First-principles data

With r2SCAN + spin-orbit coupling, we obtain for Tutton salt Rb2Zn(SeO4)2·6H2O a r2SCAN gap with the coupling of 4.60 eV.
Calculations on B9CaN [No. 166] with r2SCAN + spin-orbit coupling yield a r2SCAN gap with the coupling of 0.92 eV.
Calculations on Bi2S4Zn [No. 12] with r2SCAN + spin-orbit coupling yield a r2SCAN gap with the coupling of 1.23 eV.
Calculations on C10H20I2N2O2Si2 [No. 14] with r2SCAN + spin-orbit coupling yield a r2SCAN gap with the coupling of 3.32 eV.
With r2SCAN + spin-orbit coupling, we obtain for Na2O8P2Sn [No. 147] a r2SCAN gap with the coupling of 4.69 eV.
Calculations on Se3Sn2Sr [No. 164] with r2SCAN + spin-orbit coupling yield a r2SCAN gap with the coupling of 0.55 eV.
With r2SCAN + spin-orbit coupling, we obtain for Ba3Ge2MgO8 [No. 164] a r2SCAN gap with the coupling of 4.84 eV.
With r2SCAN + spin-orbit coupling, we obtain for C4H6N4O4 [P-1] a r2SCAN gap with the coupling of 1.55 eV.
With r2SCAN + spin-orbit coupling, we obtain for BCsSe3 [No. 14] a r2SCAN gap with the coupling of 1.98 eV.
Calculations on C8H6CdCl2N4 [No. 63] with r2SCAN + spin-orbit coupling yield a r2SCAN gap with the coupling of 2.14 eV.
Calculations on KAuZrTe3 [P21/m] with r2SCAN + spin-orbit coupling yield a r2SCAN gap with the coupling of 0.00 eV.
With r2SCAN + spin-orbit coupling, we obtain for Sn2SrTe3 [No. 26] a r2SCAN gap with the coupling of 0.64 eV.
With r2SCAN + spin-orbit coupling, we obtain for C20H11NO2 [C2/c] a r2SCAN gap with the coupling of 2.06 eV.
With r2SCAN + spin-orbit coupling, we obtain for ordered Ba0.75Sr0.25MoO4 [No. 1] a r2SCAN gap with the coupling of 4.40 eV.
With r2SCAN + spin-orbit coupling, we obtain for C10H14Cl2F5N3Ti [No. 15] a r2SCAN gap with the coupling of 2.18 eV.
Calculations on Ba3SrS4 [Cmmm] with r2SCAN + spin-orbit coupling yield a r2SCAN gap with the coupling of 2.52 eV.